With r²SCAN, we obtain for MgHCl (Pnma) a calculated E_g of 4.96 eV. With HSE, we obtain for Tl3TaO4 (P63) a calculated E_g of 3.84 eV. Calculations on KBiTi2O6 (I4mm) with HSE yield a calculated E_g of 4.27 eV. In the lab, K0.5Bi0.5TiO3 (alloy, P4mm) shows an optical gap of 3.01 eV (ceramic, direct, (αhν)^2 plot, UV-visible Tauc plot). With r²SCAN, we obtain for LaSn (Cmcm) a calculated E_g of 0.00 eV. Calculations on a two-dimensional structure of MnPTe3 with optB86b-vdW yield a calculated E_g of 0.00 eV. Calculations on delta-AuSn (+1.6% biaxial strain in the (11-20) plane) with PW91 yield a calculated E_g of 0.00 eV. As measured, unstrained AuSn (B8_1, P63/mmc) has a band gap of 0 eV (a metal, no gap). With HSEsol, we obtain for ordered BeTe0.5Se0.5 (P-4m2) a calculated E_g of 2.51 eV. Calculations on α-MgH2 (+1% uniaxial strain along [110], other dimensions held) with PBE0 yield a calculated E_g of 5.52 eV. Calculations on h-ScN (P63/mmc) with PBE0 yield a calculated E_g of 2.15 eV. Experimentally, ScN (Fm-3m) has a band gap of 0.9 eV. Calculations on MnVO4 (I41md) with HSE yield a calculated E_g of 1.63 eV. With DFT-LDA, we obtain for NaInSe2 (C2/m) a calculated E_g of 0.92 eV. With HSE, we obtain for ZnBe4S5 (P3m1) a calculated E_g of 3.55 eV. Calculations on sphalerite (ZnS) with GW (G₀W₀@PBEsol) yield a calculated E_g of 3.20 eV. In experiments on it, the band gap is 3.6 eV (sphalerite). With HSE, we obtain for CaMgOsH6 (F-43m) a calculated E_g of 4.27 eV. Calculations on Na2LiVO4 (Pc) with HSE yield a calculated E_g of 5.68 eV. Calculations on LiHgVO4 (P-421m) with r2SCAN+rVV10 yield a calculated E_g of 2.80 eV.